Simulation summary

| crystal | space group | functional | result |
|---|---|---|---|
| SnScTh | #194 | Eliashberg theory (on r2SCAN's linear response, with PBEsol's spin-orbit correction) | γ (r2SCAN, with SOC correction if any) 11.34 mJ/(mol K²); Tc (anisotropic Eliashberg, r2SCAN, any SOC correction included) 1.2 K; total EPC strength 0.52; isotropic Eliashberg Tc (r2SCAN, SOC-corrected where applicable) 1.0 K; clean-limit London penetration depth (r2SCAN, with any spin-orbit correction) 68 nm; ξ_clean (r²SCAN, incl. spin-orbit coupling correction, if any) 315 nm |
| Cu2Ni5Nb | #139 | r2SCAN with the coupling to phonons | γ (r2SCAN, with SOC correction if any) 7.19 mJ/(mol K²) |
| RhTi3C2 | #194 | r2SCAN with the coupling to phonons | γ (r2SCAN, with SOC correction if any) 5.61 mJ/(mol K²) |
| ReWZr | #74 | Eliashberg theory (on r2SCAN's linear response, with PBEsol's spin-orbit correction) | γ (r2SCAN, with SOC correction if any) 5.17 mJ/(mol K²); Tc (anisotropic Eliashberg, r2SCAN, any SOC correction included) 0.0 K; total EPC strength 0.34; isotropic Eliashberg Tc (r2SCAN, SOC-corrected where applicable) 0.0 K; r2SCAN λ⟨ω²⟩ with spin-orbit correction where applied 116 meV²; ω_log 16.7 meV |